First-principles data

Q: What does PBEsol give for TiNbAlC in P6̄m2?
A: The unit cell volume is 111.3 Å³ and the number of atoms in the cell is 8.

Task: estimate the r²SCAN+rVV10 result for Ge₂Sb₂SeTe₄ in Cm.
Answer: cell volume V (Z = 2) 541.4 Å³

Q: What does r2SCAN give for molybdenum dihydride in Fm3̄m?
A: The volume of the unit cell is 84.84 Å³ and the number of formula units Z is 4.

Q: What does PBE give for K2PtS2 in Immm?
A: The cell volume V (10 atoms) is 249.6 Å³ and the volume per atom is 24.96 Å³.

Q: What does PET-OMat-S+D3(BJ) (machine-learned potential) give for Al6As5Sb in Pmm2?
A: The unit cell volume (12 atoms) is 285.0 Å³.

Task: estimate the r2SCAN result for Pt₂B in Pnnm.
Answer: volume of the unit cell (Z = 2) 78.54 Å³

Task: estimate the r2SCAN result for Ba2LuBiO6 in C2/m.
Answer: cell volume V (20 atoms) 309.8 Å³

Q: What does optB88-vdW give for PbSi₂N₄ in P2₁/m?
A: The conventional cell volume is 186.5 Å³ and the number of formula units Z is 2.

Task: estimate the r²SCAN+rVV10 result for K₂(BF₄)F in P2₁/c.
Answer: unit cell volume 453.8 Å³ and number of formula units Z 4

Q: What does r²SCAN+rVV10 give for La₈Sn₅Bi in I4̄?
A: The conventional cell volume is 942.2 Å³ and the number of atoms in the cell is 28.

Task: estimate the r²SCAN+rVV10 result for C₃₆H₂₀F₄N₁₀O₈ in P1̄.
Answer: unit cell volume (78 atoms) 808.1 Å³

Task: estimate the r²SCAN+rVV10 result for strontium hydride bromide in P4/nmm.
Answer: conventional cell volume (Z = 2) 128.0 Å³

Task: estimate the r2SCAN result for LiNb₂O₄ in Pnnm.
Answer: unit cell volume (14 atoms) 156.7 Å³

Task: estimate the r2SCAN result for FeGa₄Al in I4/mcm.
Answer: unit cell volume 379.2 Å³, number of atoms in the cell 24 and volume per atom 15.80 Å³

Task: estimate the PBE+U result for Mn2TeO6 in P42/mnm.
Answer: unit cell volume 206.1 Å³ and number of atoms in the cell 18

Task: estimate the r²SCAN+D3(BJ)-ATM result for BiP3S2Te4 in R3m.
Answer: cell volume (hexagonal axes) 748.8 Å³ and number of formula units Z 3

Task: estimate the r2SCAN result for MnScO₃ in Cc.
Answer: conventional cell volume 217.0 Å³ and number of formula units Z 4

Task: estimate the PBE+D3(BJ) result for CuTe in Fm-3m.
Answer: unit-cell volume 162.2 Å³, number of atoms in the cell 8 and volume per atom 20.28 Å³

Q: What does PBEsol give for Pd₄Ga₃Sn in R3?
A: The volume of the conventional unit cell (hexagonal axes, 24 atoms) is 371.2 Å³.

Q: What does r2SCAN give for MnPb₄ in Fmmm (remark: not the ground state)?
A: The volume of the conventional unit cell (Z = 4) is 593.8 Å³.

Q: What does vdW-DF-cx give for SnSi7 in Amm2?
A: The volume of the unit cell is 349.2 Å³ and the number of formula units Z is 2.

Q: What does MACE-MPA-0+D3(BJ) (machine-learned potential) give for Sb2STe2 in Pm?
A: The volume of the unit cell (10 atoms) is 291.4 Å³ and the volume per atom is 29.14 Å³.

Q: What does PBE give for InGa3O6 in R-3?
A: The unit cell volume (hexagonal axes) is 649.4 Å³ and the number of formula units Z is 6.

Task: estimate the PET-MAD-S 1.6 (machine-learned potential) result for Ag₄CuS₂ in R3̄m.
Answer: volume of the conventional unit cell (hexagonal axes, 21 atoms) 384.9 Å³